First-principles data

In the lab, unstrained AlPO4 (trigonal, P3121) shows a density of 2.56 g/cm³ (single crystal, 298 K). Within HSE06, cristobalite-type AlPO4 [I-4] (+2.25% uniaxial strain along [100]) is found to have a cell length c of 7.350 Å, a mass density of 2.060 g/cc, a minimum first-shell distance around P of 1.517 Å and a mean transverse normal strain of 0.145 %.
Ag9Cu [P4/m] (+1.5% (100) biaxial strain) was studied in r²SCAN, where its cell length c equals 4.103 Å, its mass density equals 10.17 g/cc, its average distance from each atom to its closest neighbor equals 2.817 Å, its minimum first-shell distance around Ag equals 2.804 Å, its longest Ag bond length in the first coordination shell equals 2.969 Å and its εzz (z normal to the (100) plane) equals -2.187 %.
AgAuCdSiS4 [I-4] was studied in r²SCAN (remark: doubtful), where its cell length c equals 11.36 Å.
Within HSE06, Ba2LaRuO6 [R-3] (under uniaxial strain of +2% in the [11-20] direction) (remark: not the ground state) is found to have a cell length c of 14.57 Å, a mass density of 6.496 g/cc, an average distance from each atom to its closest neighbor of 2.156 Å, a minimum first-shell distance around Ba of 2.776 Å, a longest Ba bond length in the first coordination shell of 3.230 Å and a mean transverse normal strain of -0.711 %.
Ir2CuZn [P4mm] (+1.5% uniaxial strain along [100]) was studied in r²SCAN, where its cell length c equals 7.153 Å, its mass density equals 15.83 g/cc, its average distance from each atom to its closest neighbor equals 2.612 Å, its minimum first-shell distance around Cu equals 2.572 Å, its longest Cu bond length in the first coordination shell equals 2.761 Å and its mean transverse normal strain equals -0.633 %.
Ga5N2P2As [R3m] was studied in r²SCAN (remark: doubtful: two programs disagree under PBEsol), where its cell length c equals 44.67 Å.
Within r²SCAN+rVV10, CuZnBi [Cmcm] (remark: doubtful: two programs disagree under rev-vdW-DF2) is found to have a cell length c of 3.888 Å.
Within r²SCAN, KPdF6 [R-3m] (under uniaxial strain of -2.4% in the [1-100] direction) is found to have a cell length c of 7.214 Å, a mass density of 3.818 g/cc, an average distance from each atom to its closest neighbor of 1.981 Å, a minimum first-shell distance around K of 2.670 Å, a longest K bond length in the first coordination shell of 2.916 Å and a mean transverse normal strain of 0.667 %.
Ag2CdGeTe4 [I-42m] (under uniaxial strain of -1.5% in the [100] direction) was studied in r²SCAN, where its cell length c equals 12.82 Å, its mass density equals 5.885 g/cc, its average distance from each atom to its closest neighbor equals 2.691 Å, its minimum first-shell distance around Te equals 2.625 Å, its longest Te bond length in the first coordination shell equals 2.872 Å and its mean transverse normal strain equals 0.623 %.